formula  functional  unit cell volume [Å³]  number of atoms in the cell
zincite (ZnO)  PBEsol  47.43  4